First-principles data

Crystal; Symmetry; Method; Result
RbLiH2Cl4; #23; PBEsol+D3; "unit cell volume 347.7 Å³; number of formula units Z 2"
ordered Si0.5Sn0.5; #166; vdW-DF-cx; "unit cell volume (hexagonal axes) 323.8 Å³; number of atoms in the cell 12"